First-principles data

ordered Sc₀.₇₅Al₀.₂₅N (C2/m)
functional: SevenNet-0 (machine-learned potential)
energy relative to the ordered P2/m structure: -19.77 meV per atom